{"formula": "NbPd9Zn2", "sg": "P4/mmm, no. 123", "xc": "r²SCAN", "K0 [GPa]": 179}
{"formula": "HfNiPdPt", "sg": "Pmmm", "xc": "r²SCAN", "K0 [GPa]": 214}
{"formula": "TeSO5", "sg": "P-1", "xc": "r²SCAN+D4", "K0 [GPa]": 44}
{"formula": "C6H15BrN2O4", "sg": "P21, no. 4", "xc": "r²SCAN+rVV10", "K0 [GPa]": 15}
{"formula": "LaPt2Al4Si", "sg": "P4/nmm, no. 129", "xc": "r²SCAN", "K0 [GPa]": 121}
{"formula": "akimotoite (MgSiO3)", "sg": "R-3, no. 148", "measured": "bulk modulus = 212 GPa (ilmenite, adiabatic)", "xc": "r²SCAN", "K0 [GPa]": 212}
{"formula": "Nb6GaGe", "sg": "Pm-3, no. 200", "xc": "r²SCAN", "K0 [GPa]": 179}
{"formula": "Sc3Ti5N8", "sg": "R-3m, no. 166", "xc": "r²SCAN", "K0 [GPa]": 264}
{"formula": "Nb3S4", "sg": "Pnnm, no. 58", "xc": "r²SCAN+rVV10", "K0 [GPa]": 123}
{"formula": "InAl2PAs2", "sg": "I-4m2, no. 119", "xc": "GGA-PBEsol", "K0 [GPa]": 71}
{"formula": "K3NaW2O8", "sg": "C2/c, no. 15", "xc": "r²SCAN", "K0 [GPa]": 30}
{"formula": "HfPtSi", "sg": "Pnma, no. 62", "xc": "PET-OMAD-S (machine-learned potential)", "K0 [GPa]": 187}
{"formula": "Mg3Zn2In2", "sg": "C2/m, no. 12", "xc": "r²SCAN", "K0 [GPa]": 49}
{"formula": "AuGaSTe", "sg": "Cc", "xc": "MACE-MPA-0+D3(BJ) (machine-learned potential)", "K0 [GPa]": 31}
{"formula": "Zr3O", "sg": "Imma, no. 74", "xc": "r²SCAN", "K0 [GPa]": 140}
{"formula": "Al3PAs2", "sg": "Immm, no. 71", "xc": "MACE-MPA-0 (machine-learned potential)", "K0 [GPa]": 90}